Computed values

tetragonal NbP in I41md, no. 109 by PBEsol => volume of the unit cell (Z = 4) 124.3 Å³
triclinic C14H10O2 in P-1, no. 2 by r2SCAN+rVV10 => volume of the unit cell 481.0 Å³, number of formula units Z 2
trigonal LaPtBiO6 in P312, no. 149 by PBEsol => volume of the unit cell (Z = 1) 130.3 Å³, volume per atom 14.48 Å³
tetragonal Hf3Ir in I-42m, no. 121 by r²SCAN => volume of the unit cell 643.2 Å³, number of formula units Z 8
monoclinic CsAgCu2Se2 in C2/m, no. 12 by r2SCAN+rVV10 => volume of the unit cell 356.0 Å³, number of atoms in the cell 12, volume per atom 29.67 Å³
monoclinic Sr3U2N6 in C2/m, no. 12 by r²SCAN => volume of the unit cell (22 atoms) 381.3 Å³, volume per atom 17.33 Å³
monoclinic TaNb5Sb6 in Cm, no. 8 by r²SCAN => volume of the unit cell (24 atoms) 510.1 Å³
tetragonal SrTiIr in P4/nmm, no. 129 by r²SCAN => volume of the unit cell 153.8 Å³, number of atoms in the cell 6, volume per atom 25.63 Å³
LiNb2Ir2Al2 in P-4m2 by r²SCAN => volume of the unit cell 112.4 Å³, number of atoms in the cell 7
LiZnN in F-43m by PBEsol => volume of the unit cell (12 atoms) 114.7 Å³
10H-SiC in P3m1, no. 156 by GFN1-xTB (tight binding) => volume of the unit cell 225.8 Å³, number of formula units Z 10
NbRh7 in Fm-3m by PET-MAD-S 1.6 (machine-learned potential) => volume of the unit cell (32 atoms) 450.4 Å³
monoclinic BeInAlSiN4 in Pc, no. 7 by HSE06 => volume of the unit cell 165.1 Å³, number of formula units Z 2
cubic VPt3 in Pm-3m, no. 221 by r²SCAN => volume of the unit cell (Z = 1) 59.23 Å³, volume per atom 14.81 Å³
orthorhombic In4Ga4Se6TeS in Amm2, no. 38 by PBEsol => volume of the unit cell (32 atoms) 793.2 Å³
Ca6Cr2O in Fm-3m by HSE06 (remark: not the ground state) => volume of the unit cell 1045 Å³, number of atoms in the cell 36